Computed values

compound; space group; system; theory; remark; electronic specific-heat coefficient γ [mJ/(mol K²)]
Nb3Pd; Cmmm; -; PBEsol+DMFT; -; 9.184
Al₃NiPdPtZr₃; P-6; -; PBEsol+DMFT; -; 6.534
InPd₃; Pm-3m; -; PBEsol+DMFT; -; 4.732
Cu₂La₂O₅; C2/m; (100)-oriented surface, 6.1 Å slab; PBEsol+DMFT; doubtful: the run may have ended in a false, metastable or unconverged electronic or spin state; 28.791
CuAgPdS₄; Imma; -; PBEsol+DMFT; -; 5.817
Ti2GaN; P63/mmc; +1.5% uniaxial strain along [0001]; PBEsol+DMFT; -; 4.804
La2Pd2Au3; C2/m; +0.75% biaxial strain in the (010) plane; PBEsol+DMFT; -; 6.538
CoMo3; Immm; +1% uniaxial strain along [001], other dimensions held; PBEsol+DMFT; -; 26.012